Computed values

HfSnSSe3 (space group Cm, no. 8) by HSE06+D3(BJ) -> unit-cell volume 283.4 Å³, number of atoms in the cell 12
TaPd2Au (space group Fmmm) by EAM (force field) -> unit cell volume (Z = 4) 260.8 Å³, volume per atom 16.30 Å³
Cr2O3F3 (space group Fdd2, no. 43) by r2SCAN+rVV10 -> conventional cell volume (64 atoms) 760.3 Å³, volume per atom 11.88 Å³
YCd2PO6 (space group R-3, no. 148) by HISS -> volume of the unit cell (hexagonal axes) 329.5 Å³, number of formula units Z 3, volume per atom 10.98 Å³
Ti3NbIn2C2 (space group P3m1, no. 156) by GGA-PBEsol -> unit cell volume (8 atoms) 118.6 Å³
Ni2SnAs (space group P-6m2, no. 187) by r²SCAN -> conventional cell volume 61.92 Å³, number of formula units Z 1, volume per atom 15.48 Å³
Ti4HfC4 (space group I4/m) by PET-OMat-S (machine-learned potential) -> cell volume 213.7 Å³, number of atoms in the cell 18
Cd5Se2Te3 (space group Imm2, no. 44) by r²SCAN -> volume of the unit cell 651.1 Å³, number of formula units Z 2, volume per atom 32.55 Å³
Bi2FeAlO6 (space group R-3, no. 148) by SevenNet-l3i5 (machine-learned potential) -> cell volume (hexagonal axes) 356.8 Å³, number of atoms in the cell 30
Li4AgB4 (space group P-3m1, no. 164) by r²SCAN -> cell volume (Z = 1) 106.1 Å³
cadmium selenochromite spinel by HSEsol -> volume of the conventional unit cell 1223 Å³, number of atoms in the cell 56
InAl2Sb3 (space group P3m1) by GGA-PBEsol -> cell volume (Z = 1) 186.1 Å³
Ba2LaIn3 (space group Cmmm) by r²SCAN -> unit cell volume 864.2 Å³, number of atoms in the cell 24, volume per atom 36.01 Å³
NbMo2CrN4 (space group P-3m1, no. 164) by LAK -> unit cell volume (8 atoms) 81.11 Å³
Li2HfVO4 (space group I-4m2, no. 119) by r2SCAN+U -> unit cell volume (Z = 2) 154.6 Å³, volume per atom 9.660 Å³
Ta3As (space group Pm-3n, no. 223) by WC -> volume of the unit cell (8 atoms) 133.8 Å³
D023 ZrAl3 (space group I4/mmm) by MS2 -> unit cell volume (Z = 4) 274.9 Å³
SrCdIn (space group C2/m) by PET-OMat-S (machine-learned potential) -> volume of the conventional unit cell (12 atoms) 362.2 Å³
D023 TiAl3 (space group I4/mmm) by r²SCAN -> unit cell volume 248.4 Å³, number of atoms in the cell 16
HfCo6Al5 (space group Cmmm, no. 65) by r²SCAN -> cell volume 292.6 Å³, number of formula units Z 2
CuCd5 (space group P4/mmm, no. 123) by PET-OMat-S (machine-learned potential) -> unit-cell volume 122.7 Å³, number of formula units Z 1
Pb2InNbO6 (space group Amm2) by HSE06 -> conventional cell volume (20 atoms) 291.4 Å³
Cu2HgSiSe2Te2 (space group Fmm2) by HSE06 -> unit cell volume (32 atoms) 814.8 Å³
Pd2Cu2Ag3 (space group Cm, no. 8) by EAM (force field) -> unit cell volume (14 atoms) 210.4 Å³
MgLa2GaN (space group P4/mmm) by AM05 -> cell volume V (Z = 1) 111.9 Å³
CsTaSe5 (space group P2_1, no. 4) by r2SCAN+rVV10 -> unit cell volume 440.9 Å³, number of formula units Z 2
C10H20MgO12 (space group P-1, no. 2) by rVV10 -> unit cell volume (43 atoms) 366.5 Å³, volume per atom 8.524 Å³
BN (boron nitride) (space group Fmm2, no. 42) by r2SCAN+rVV10 -> unit cell volume (Z = 4) 71.20 Å³, volume per atom 8.900 Å³
TiAgAl6 (space group P4/mmm, no. 123) by EAM (force field) -> volume of the unit cell 135.3 Å³, number of atoms in the cell 8
Ce2PH4 (space group R-3m) by r²SCAN -> volume of the unit cell (hexagonal axes) 280.6 Å³, number of formula units Z 3
TiRu4BeSi2 (space group I4_1/amd, no. 141) by r²SCAN -> unit cell volume (32 atoms) 395.8 Å³
Nb6AlBi (space group Pm-3) by r²SCAN -> conventional cell volume 147.0 Å³, number of atoms in the cell 8, volume per atom 18.37 Å³